Crystal & Space group & Method & Result \\
\hline
La2Rh3Ga & R-3m & r2SCAN & V$_{zz}$(Ga) -7.48 ×10²¹ V/m²; quadrupole asymmetry parameter for gallium 0.00; abs(C$_{Q}$) for Ga 30.9 MHz; max. NQR freq. (Ga) 15.5 MHz \\
cubic H$_{6}$KRuY & F$\bar{4}$3m & r2SCAN & V$_{zz}$(K) 0.00 ×10²¹ V/m²; V$_{zz}$(Y) 0.00 ×10²¹ V/m²; V$_{zz}$(Ru) 0.00 ×10²¹ V/m²; V$_{zz}$(H) 0.85 ×10²¹ V/m²; quadrupole asymmetry parameter for hydrogen 0.06; abs(C$_{Q}$) for H 0.059 MHz \\
monoclinic C$_{6}$H$_{12}$N$_{2}$O$_{5}$ & C2/c & r2SCAN+rVV10 & V$_{zz}$(N) -7.56 ×10²¹ V/m²; quadrupole asymmetry parameter for nitrogen 0.37; abs(C$_{Q}$) for N 3.74 MHz; max. NQR freq. (N) 3.15 MHz \\
triclinic Hf$_{3}$O$_{12}$SnSr$_{4}$ & P$\bar{1}$ & r2SCAN & V$_{zz}$(Sn) 0.83 ×10²¹ V/m²; quadrupole asymmetry parameter for tin 0.54 \\
langbeinite K$_{2}$Ni$_{2}$O$_{12}$S$_{3}$ & - & r2SCAN+U & V$_{zz}$(S) -0.72 ×10²¹ V/m²; quadrupole asymmetry parameter for sulfur 0.79; abs(C$_{Q}$) for S 1.21 MHz; max. NQR freq. (S) 0.668 MHz \\
Zr8Pd3Cu & P4/mmm & r2SCAN & V$_{zz}$(Cu) -4.80 ×10²¹ V/m²; quadrupole asymmetry parameter for copper 0.00; abs(C$_{Q}$) for Cu 25.6 MHz; max. NQR freq. (Cu) 12.8 MHz \\
orthorhombic Pd$_{3}$ScY$_{6}$ & Cmc2$_{1}$ & r2SCAN & V$_{zz}$(Sc) -2.19 ×10²¹ V/m²; quadrupole asymmetry parameter for scandium 0.05; abs(C$_{Q}$) for Sc 11.6 MHz; max. NQR freq. (Sc) 2.49 MHz \\
tetragonal TaW & P4/nmm & r2SCAN & V$_{zz}$(Ta) 5.57 ×10²¹ V/m²; quadrupole asymmetry parameter for tantalum 0.00; abs(C$_{Q}$) for Ta 427 MHz; max. NQR freq. (Ta) 91.5 MHz; V$_{zz}$(W) -3.58 ×10²¹ V/m²; quadrupole asymmetry parameter for tungsten 0.00 \\